Computed values

Within PET-OMAD-S (machine-learned potential), ZrRu2Ge (space group P4/mmm) is found to have an entropy at 298.15 K of 122.48 J/(mol K). In the lab, CuInSe2 (I-42d) shows a standard entropy of 163 J/(mol K) (298 K, EMF). Within PET-OMAD-S (machine-learned potential), CuInSe2 (space group P3m1) is found to have an entropy at 298.15 K of 164.12 J/(mol K). CuMnTe4 (space group P21/c) was studied in r2SCAN+rVV10, where its energy above hull equals 21 meV/atom, its cohesive energy equals 3.14 eV/atom, its states at Fermi level equals 0.33 per eV per atom, its unenhanced Sommerfeld coefficient equals 4.74 mJ/(mol K²), its density equals 6.86 g/cm³ and its formation energy with spin-orbit coupling equals -0.206 eV/atom. Mg4Pt5Zn (space group #123) was studied in DFT-r2SCAN, where its energy above hull equals 3 meV/atom, its cohesive energy equals 4.53 eV/atom, its states at Fermi level equals 0.20 per eV per atom, its unenhanced Sommerfeld coefficient equals 4.6 mJ/(mol K²), its density equals 12.45 g/cm³ and its formation energy with spin-orbit coupling equals -0.819 eV/atom. La2RuRh3Ge4 (space group #115) was studied in DFT-r2SCAN, where its energy above hull equals 0.0 meV/atom, its cohesive energy equals 5.52 eV/atom, its states at Fermi level equals 0.38 per eV per atom, its unenhanced Sommerfeld coefficient equals 8.9 mJ/(mol K²) and its density equals 8.69 g/cm³. Within DFT-r2SCAN, Pd9AgAl2 (space group #123) is found to have an energy above hull of 47 meV/atom, a cohesive energy of 4.33 eV/atom, a states at Fermi level of 0.80 per eV per atom, an unenhanced Sommerfeld coefficient of 22.7 mJ/(mol K²) and a density of 10.45 g/cm³. Experiment gives Ca3Al2O6 (Pa-3) a standard entropy of 205.9 J/(mol K) (298.15 K). Ca3Al2O6 (space group #139) was studied in DFT-r2SCAN, where its vibrational entropy (50 K) equals 6 J/(mol K), its vibrational entropy (100 K) equals 36 J/(mol K), its vibrational entropy (200 K) equals 118 J/(mol K), its vibrational entropy (298 K) equals 191 J/(mol K), its vibrational entropy (600 K) equals 354 J/(mol K) and its vibrational entropy (1000 K) equals 487 J/(mol K). Within DFT-r2SCAN, ScIrZnGa (space group F-43m) is found to have an energy above hull of 92 meV/atom, a cohesive energy of 4.53 eV/atom, a states at Fermi level of 0.30 per eV per atom, an unenhanced Sommerfeld coefficient of 2.80 mJ/(mol K²), a density of 10.26 g/cm³ and a formation energy with spin-orbit coupling of -0.660 eV/atom. Ag3CuBr8 (space group #166) (at 2 GPa) was studied in PBEsol+DMFT, where its electronic heat capacity coefficient γ equals 12.44 mJ/(mol K²). Within PBEsol+DMFT, W3MoCr2 (space group #123) is found to have an electronic heat capacity coefficient γ of 8.484 mJ/(mol K²). MgZrZn (space group P4mm) was studied in DFT-r2SCAN, where its energy above hull equals 43 meV/atom, its cohesive energy equals 3.13 eV/atom, its states at Fermi level equals 0.54 per eV per atom, its unenhanced Sommerfeld coefficient equals 3.81 mJ/(mol K²) and its density equals 5.15 g/cm³. SrCaNi10 (space group #47) was studied in DFT-r2SCAN, where its energy above hull equals 22 meV/atom, its cohesive energy equals 4.23 eV/atom, its states at Fermi level equals 0.89 per eV per atom, its unenhanced Sommerfeld coefficient equals 25.2 mJ/(mol K²) and its density equals 7.18 g/cm³. Within r2SCAN+rVV10, MgAl2Se2S2 (space group #166) is found to have an isochoric heat capacity (50 K) of 33.6 J/(mol K), an isochoric heat capacity (100 K) of 83.3 J/(mol K), an isochoric heat capacity (200 K) of 134.4 J/(mol K), an isochoric heat capacity (298 K) of 153.3 J/(mol K), an isochoric heat capacity (600 K) of 168.7 J/(mol K) and an isochoric heat capacity (1000 K) of 172.2 J/(mol K). As measured, PrOs4As12 (Im-3) has a Sommerfeld coefficient of 201 mJ/(mol K²) (skutterudite, single crystal, approximate, from fit above 10 K in paramagnetic state, specific heat). PrOs4As12 (space group #204) was studied in DFT-r2SCAN (remark: 4f levels left out), where its energy above hull equals 0.0 meV/atom, its states at Fermi level equals 0.50 per eV per atom, its unenhanced Sommerfeld coefficient equals 20.1 mJ/(mol K²), its density equals 9.50 g/cm³ and its formation energy with spin-orbit coupling equals -0.409 eV/atom. Within DFT-r2SCAN, PdGaF6 (space group #2) is found to have a vibrational entropy (50 K) of 11.2 J/(mol K), a vibrational entropy (100 K) of 44.8 J/(mol K), a vibrational entropy (200 K) of 119.2 J/(mol K), a vibrational entropy (298 K) of 180.0 J/(mol K), a vibrational entropy (600 K) of 304.8 J/(mol K) and a vibrational entropy (1000 K) of 404.0 J/(mol K). La4ScTe5 (space group #166) was studied in r2SCAN+rVV10, where its energy above hull equals 29 meV/atom, its cohesive energy equals 5.08 eV/atom, its states at Fermi level equals 0.69 per eV per atom, its unenhanced Sommerfeld coefficient equals 16.3 mJ/(mol K²), its density equals 6.45 g/cm³ and its formation energy with spin-orbit coupling equals -1.711 eV/atom. Within DFT-r2SCAN, CaRh2In9 (space group #191) is found to have an energy above hull of 54 meV/atom, a cohesive energy of 3.24 eV/atom, a states at Fermi level of 0.31 per eV per atom, an unenhanced Sommerfeld coefficient of 8.9 mJ/(mol K²) and a density of 7.43 g/cm³. Within r2SCAN+U, harmonic, AlVO4 (space group #2) (element: V) is found to have a ratio of the lowest phonon gap's upper edge to its lower (1 if there is no gap) by r2SCAN+U of 1.03, a zero-point energy by r2SCAN+U of 85.2 meV per atom, a vibrational entropy at 298 K by r2SCAN+U of 89.4 J/(mol K), a mean frequency of V's vibrations by r2SCAN+U of 429 cm⁻¹, a mean force constant of V by r2SCAN+U of 810 N/m and a root-mean-square displacement of V along one axis at 0 K by r2SCAN+U of 0.0359 Å. Sc3Zr3FeSb2 (space group #189) was studied in DFT-r2SCAN, where its energy above hull equals 51 meV/atom, its cohesive energy equals 4.89 eV/atom, its states at Fermi level equals 0.66 per eV per atom, its unenhanced Sommerfeld coefficient equals 13.95 mJ/(mol K²), its density equals 5.89 g/cm³ and its formation energy with spin-orbit coupling equals -0.563 eV/atom. Ba2Au7Sn (space group P-4m2) was studied in DFT-r2SCAN, where its energy above hull equals 41 meV/atom, its cohesive energy equals 3.66 eV/atom, its states at Fermi level equals 0.39 per eV per atom, its unenhanced Sommerfeld coefficient equals 9.3 mJ/(mol K²), its density equals 11.88 g/cm³ and its formation energy with spin-orbit coupling equals -0.526 eV/atom. Measurements on HgSe (F-43m) find a cohesive energy of 80 kcal/mol, a density of 8.25 g/cm³ (sphalerite) and a formation enthalpy of -59.413 kJ/mol, or -0.30789 eV/atom (sphalerite, 298 K). zinc-blende HgSe (space group F-43m) was studied in r2SCAN+rVV10, where its energy above hull equals 24 meV/atom, its cohesive energy equals 1.95 eV/atom, its states at Fermi level equals 0.007 per eV per atom, its unenhanced Sommerfeld coefficient equals 0.036 mJ/(mol K²), its density equals 8.00 g/cm³ and its formation energy with spin-orbit coupling equals -0.242 eV/atom. MnCo3Ga2 (space group Cmmm) was studied in DFT-r2SCAN, where its energy above hull equals 14 meV/atom, its cohesive energy equals 4.05 eV/atom, its states at Fermi level equals 0.44 per eV per atom, its unenhanced Sommerfeld coefficient equals 6.24 mJ/(mol K²) and its density equals 8.73 g/cm³. Within DFT-r2SCAN, CaCu2GaAl (space group #44) is found to have an energy above hull of 98 meV/atom, a cohesive energy of 3.54 eV/atom, a states at Fermi level of 0.45 per eV per atom, an unenhanced Sommerfeld coefficient of 5.25 mJ/(mol K²) and a density of 5.01 g/cm³. Within DFT-r2SCAN, Sr4Mg3Pd2 (space group #12) is found to have an energy above hull of 45 meV/atom, a cohesive energy of 2.61 eV/atom, a states at Fermi level of 0.65 per eV per atom, an unenhanced Sommerfeld coefficient of 13.77 mJ/(mol K²) and a density of 3.72 g/cm³.